C2Cl6Zn in P21/c, at 2 gigapascals
functional: optPBE-vdW
hole mass (harmonic mean over directions): 1.754 m_e

ordered SrAgBiSe1.5S1.5 in Pm
functional: DFT-r2SCAN
remark: doubtful
hole mass (harmonic mean over directions): 1.289 m_e

KZnSH in R-3m
functional: DFT-PBEsol
hole mass (harmonic mean over directions): 0.699 m_e
shear modulus (Hill average): 22.80 GPa
Young's modulus (Hill average): 57.16 GPa
elastic constant C11: 75.17 GPa
elastic constant C12: 31.49 GPa

ordered K1.5Rb0.5AgSb in Pm
functional: r2SCAN+D4
hole mass (harmonic mean over directions): 1.683 m_e

ordered Ge0.75Si0.25C in P-6m2, uniaxial [11-20] strain of +2%
functional: GFN1-xTB (tight binding)
remark: doubtful: it relaxed to a cell whose proportions differ from the given one's by over 8%
hole mass (harmonic mean over directions): 2.447 m_e
energy relative to the unstrained cell: 6.697 meV/atom
uniaxial stress, positive in tension: 5.813 GPa

ZnSnBr6 in R-3
functional: mTASK
hole mass (harmonic mean over directions): 0.846 m_e

K3Ca2F7 in I4/mmm
functional: DFT-r2SCAN
remark: doubtful
hole mass (harmonic mean over directions): 6.261 m_e

ordered AgCd0.5Zn1.5GaS4 in P1, uniaxial [010] strain of +3%
functional: DFT-PBEsol
hole mass (harmonic mean over directions): 0.447 m_e
energy relative to the unstrained cell: 3.946 meV/atom
uniaxial stress, positive in tension: 2.142 GPa